At the DFT (LDA) level, TeSe2 (space group C2) (remark: doubtful: it relaxed to a cell whose proportions differ from the given one's by over 8%) shows a lowest zone-centre optic mode frequency (negative when imaginary) of 83.07 cm⁻¹. According to MVS, a freestanding sheet of tetragonal MnCoSe2 (space group P-4m2) (2 monolayers) (remark: doubtful) has a workfunction of 5.5 eV.